DFT results

formula  space group  system  method  remark  magnetization M [μB/atom]
Rh2NiAl(110)  #225  10.4 Å thick film  HISS  -  0.51
hexagonal tantalum disilicide  -  -  hybrid DFT (HSE06)  -  0.00
nickel metasilicate  #148  using the NiGeO3 cell parameters  DFT (PBEsol)  -  0.40
Mo2FePt9  #123  -  hybrid DFT (HSE06)  -  0.71
ThCr2Si2-type BaRh2As2  -  -  DFT (r2SCAN)  -  0.00
Cd2MnS3  #8  -  DFT (r2SCAN)  -  0.00
Ti6CN2  P-31m  -  DFT (r2SCAN)  doubtful  0.20
Cs2MoBr5  #123  -  DFT (r2SCAN)  not the ground state  0.38